Calculated properties

crystal; theory; interface energy [J/m²]
AlGaN2 (10-10) contacted by La2Ni3; r2SCAN; 0.32
c-BN (110) contacted by VB; r2SCAN; 4.73
AlSb (001) contacted by FeGe; r2SCAN; 1.19
4H-SiC (0001) contacted by Y3Si5; r2SCAN; 1.70
CdTe (110) contacted by Hf; r2SCAN; 0.35
AlGaN2 (0001) contacted by YAg; r2SCAN; -0.04
AlGaN2 (000-1) contacted by ZrMo2; r2SCAN; -0.07
Si (111) contacted by Lu5Si3, with interfacial F; r2SCAN; -0.87
Si (111) contacted by Cr3Si, with interfacial Se; r2SCAN; 1.32
ZnSe (001) contacted by VB2; r2SCAN; 1.80
Si (001) contacted by Y3Si5, with interfacial N; r2SCAN; 0.59
VB on diamond(111); r2SCAN; 3.94
ErSi on AlGaSb2(001); r2SCAN; 0.30
O-terminated diamond (110) contacted by Cu2Sb; r2SCAN; 1.71
AlSb (110) contacted by Re; r2SCAN; 1.33
InP (110) contacted by Pd; r2SCAN; -1.95